At the r2SCAN+rVV10 level, NiBa2Ge (R3m, No. 160) (remark: metallic, and in good metals electrons carry most of the heat) shows a κe at 300 K (Wiedemann–Franz, r2SCAN) of 13 W/(m·K), a B/G of 3.11, a vl of 2.31 km s⁻¹, a shear-wave speed cs of 1.10 km s⁻¹, an average elastic wave velocity vm of 1.23 km s⁻¹, a θD of 112 K and a minimum lattice thermal conductivity of 0.23 W/(m·K). At the DFT (r2SCAN) level, Zn2PdMg (I4/mmm, No. 139) (remark: metallic, and in good metals electrons carry most of the heat) shows a Wiedemann–Franz electronic thermal conductivity at 300 K of 96 W/(m·K), a B/G of 2.44, a vl of 4.73 km s⁻¹, a shear-wave speed cs of 2.43 km s⁻¹, an average elastic wave velocity vm of 2.73 km s⁻¹, a θD of 331 K and a minimum lattice thermal conductivity of 0.89 W/(m·K). At the DFT (r2SCAN) level, Pt8Ti (I4/mmm, No. 139) (T = 300 K) (remark: metallic, and in good metals electrons carry most of the heat; the lattice part leaves out scattering by electrons, so may be too high) shows a Wiedemann–Franz electronic thermal conductivity at 300 K of 60 W/(m·K), a lattice component of thermal conductivity (κl) of 5.2 W/(m·K), a lattice thermal conductivity κl in the absence of isotopic disorder of 5.3 W/(m·K), a polycrystalline lattice thermal conductivity (100 nm grain size) of 4.1 W/(m·K), a lattice component of thermal diffusivity of 2.0 mm²/s, a CV per unit volume of 2.63 MJ/(m³ K) and a heat-capacity-weighted anharmonic phonon linewidth as a percentage of frequency of 1.2. At the DFT (r2SCAN) level, Al6TiSc (P4/mmm, No. 123) (remark: metallic, and in good metals electrons carry most of the heat) shows a Wiedemann–Franz electronic thermal conductivity at 300 K of 66 W/(m·K), a B/G of 1.34, a vl of 7.98 km s⁻¹, a shear-wave speed cs of 4.88 km s⁻¹, an average elastic wave velocity vm of 5.39 km s⁻¹, a θD of 633 K and a minimum lattice thermal conductivity of 1.5 W/(m·K). At the DFT (r2SCAN) level, InTi4GeN2 (P-6m2, No. 187) (remark: metallic, and in good metals electrons carry most of the heat) shows a Wiedemann–Franz electronic thermal conductivity at 300 K of 22 W/(m·K), a B/G of 1.78, a vl of 6.78 km s⁻¹, a shear-wave speed cs of 3.84 km s⁻¹, an average elastic wave velocity vm of 4.27 km s⁻¹, a θD of 534 K and a minimum lattice thermal conductivity of 1.4 W/(m·K). At the DFT (r2SCAN) level, TaMoCo6 (P-6m2) (remark: metallic, and in good metals electrons carry most of the heat) shows a Wiedemann–Franz electronic thermal conductivity at 300 K of 43 W/(m·K), a B/G of 1.99, a vl of 5.74 km s⁻¹, a shear-wave speed cs of 3.15 km s⁻¹, an average elastic wave velocity vm of 3.51 km s⁻¹, a θD of 460 K and a minimum lattice thermal conductivity of 1.3 W/(m·K).